Calculated properties

ordered Mg<sub>2.5</sub>Zn<sub>0.5</sub>PdIn (space group P4/mbm)
functional: r²SCAN
energy above hull (E<sub>hull</sub>): 105 meV per atom
cohesive energy E<sub>c</sub>: 2.61 eV/atom
DOS at E<sub>F</sub>: 0.30 per eV per atom
bare electronic specific heat coefficient γ: 3.50 mJ/(mol K²)
ρ: 5.35 g/cm3

Sc<sub>5</sub>ZnAl<sub>4</sub> (space group P4/mmm)
functional: r²SCAN
energy above hull (E<sub>hull</sub>): 3 meV per atom
cohesive energy E<sub>c</sub>: 4.06 eV/atom
DOS at E<sub>F</sub>: 0.44 per eV per atom
bare electronic specific heat coefficient γ: 10.5 mJ/(mol K²)
ρ: 3.47 g/cm3

SrMgZn<sub>2</sub>Al<sub>2</sub> (space group P-3m1)
functional: r²SCAN
energy above hull (E<sub>hull</sub>): 62 meV per atom
cohesive energy E<sub>c</sub>: 2.48 eV/atom
DOS at E<sub>F</sub>: 0.35 per eV per atom
bare electronic specific heat coefficient γ: 4.92 mJ/(mol K²)
ρ: 3.85 g/cm3

Tl<sub>4</sub>TeSe<sub>2</sub> (space group Cmcm)
functional: r²SCAN+rVV10
energy above hull (E<sub>hull</sub>): 32 meV per atom
cohesive energy E<sub>c</sub>: 2.82 eV/atom
DOS at E<sub>F</sub>: 0.13 per eV per atom
bare electronic specific heat coefficient γ: 2.24 mJ/(mol K²)
ρ: 8.05 g/cm3
ΔH<sub>f</sub> (incl. SOC): -0.293 eV/atom

SrMn<sub>3</sub>As<sub>3</sub> (space group P6<sub>3</sub>/m)
functional: r²SCAN
energy above hull (E<sub>hull</sub>): 108 meV per atom
cohesive energy E<sub>c</sub>: 3.55 eV/atom
DOS at E<sub>F</sub>: 0.16 per eV per atom
bare electronic specific heat coefficient γ: 2.59 mJ/(mol K²)
ρ: 5.48 g/cm3

Ba<sub>4</sub>Zn<sub>2</sub>Ga (space group R-3m)
functional: r²SCAN
energy above hull (E<sub>hull</sub>): 65 meV per atom
cohesive energy E<sub>c</sub>: 2.19 eV/atom
DOS at E<sub>F</sub>: 0.80 per eV per atom
bare electronic specific heat coefficient γ: 13.09 mJ/(mol K²)
ρ: 4.55 g/cm3

ordered Y<sub>2</sub>Sn<sub>0.25</sub>Ge<sub>0.75</sub>Te (space group R-3m)
functional: r²SCAN+rVV10
energy above hull (E<sub>hull</sub>): 12 meV per atom
cohesive energy E<sub>c</sub>: 5.16 eV/atom
DOS at E<sub>F</sub>: 0.11 per eV per atom
bare electronic specific heat coefficient γ: 1.08 mJ/(mol K²)
ρ: 5.77 g/cm3
ΔH<sub>f</sub> (incl. SOC): -1.383 eV/atom

Ni4Zn8In (space group I4/mmm)
functional: r²SCAN
energy above hull (E<sub>hull</sub>): 63 meV per atom
cohesive energy E<sub>c</sub>: 2.67 eV/atom
DOS at E<sub>F</sub>: 0.42 per eV per atom
bare electronic specific heat coefficient γ: 12.7 mJ/(mol K²)
ρ: 8.22 g/cm3